Simulation summary

| Compound | Symmetry | System | Method | Remark | Result |
|---|---|---|---|---|---|
| orthorhombic BaSi2O2N2 | Pbcn, #60 | - | r2SCAN | - | field gradient Vzz (O) 3.01 ×10²¹ V/m²; field gradient's asymmetry (O) 0.40; quadrupole coupling size (O) 1.86 MHz; highest NQR line (O) 0.543 MHz; field gradient Vzz (N) -3.62 ×10²¹ V/m²; field gradient's asymmetry (N) 0.07 |
| I41/a BaWO4(101) on P21/c Bi2O3(010) | - | - | r2SCAN+rVV10 | - | work of separation 0.759 J/m²; shortest distance across 2.59 Å; interface dipole -0.526 eV |
| tetragonal Ca2Ag4Zn3Al | P-4m2, #115 | - | r2SCAN | - | width of hyperbolic range 0.00 eV; mean interband ε2 from 800 to 2500 nm 42 |
| orthorhombic Sc12FeAl3 | Cmmm, #65 | - | r2SCAN | - | mean Bader charge (Sc) 0.94 e; mean Bader charge (Fe) -2.64 e; mean Bader charge (Al) -2.35 e |
| tetragonal CrSnMoO6 | P42nm, #102 | - | r2SCAN with spin–orbit coupling | - | spin magnetisation 0.47 T |
| orthorhombic ordered InP0.6As0.4 | Imm2, #44 | - | PBEsol | - | bulk modulus 62 GPa |
| Ag4Cd2InGa | Cmmm | - | LDA | doubtful: it includes the strain energy of another functional's geometry | formation energy 0.0 eV per atom |
| LaxBi1−xScO3 (x = 0.5)–SrxPb1−xSnO3 (x = 0.5) heterointerface grown on Sr0.5Pb0.5SnO3(001) | - | - | a dielectric-dependent hybrid with spin–orbit coupling | this method failed a lab check: barrier for electrons | electron barrier from the first layer into the second -0.805 eV |
| tetragonal HfGaSe | P4/nmm, #129 | - | MACE-MPA-0 (machine-learned potential) | - | lowest optical phonon at the zone centre (negative if imaginary) 73.13 cm⁻¹ |
| Ag2Al2GeO6 | C2/m | - | r2SCAN | - | distance to the next valence band 1.24 eV |
| rhombohedral Cd5Sn3Se8 | R-3m, #166 | under biaxial strain of +1.5% in the (0001) plane | LDA | - | volume 24 Å³ per atom |
| orthorhombic Ca2CuSn3 | Pmm2, #25 | - | r2SCAN | - | states at the Fermi level per eV per atom of its element (Ca 3d) 0.29; states at the Fermi level per eV per atom of its element (Cu 3d) 0.067; states at the Fermi level per eV per atom of its element (Sn 5s) 0.025; states at the Fermi level per eV per atom of its element (Sn 5p) 0.28 |
| Fe7Ir | P4/mmm | - | PBEsol | - | electron phonon coupling lambda (carriers by spin, minority) 0.25; transport electron phonon coupling (carriers by spin, minority) 0.26 |
| BaTl2Se2O8 | R-3m | +3.6% shear strain between [0001] and [11-20] | r2SCAN | doubtful | hole mass (harmonic mean over directions) 2.175 m_e |
| CeSbTe | P4/nmm | - | r2SCAN+rVV10 | - | states at the Fermi level per eV per atom of its element (Ce 5d) 0.095; states at the Fermi level per eV per atom of its element (Ce 4f) 1.54; states at the Fermi level per eV per atom of its element (Sb 5s) 0.021; states at the Fermi level per eV per atom of its element (Sb 5p) 0.15; states at the Fermi level per eV per atom of its element (Te 5s) 0.00; states at the Fermi level per eV per atom of its element (Te 5p) 0.038 |
| monoclinic CaAtBr | C2/m, #12 | - | r2SCAN+rVV10 | - | energy above hull 7 meV/atom; density 4.81 g/cm³; formation energy with spin-orbit coupling -1.855 eV/atom |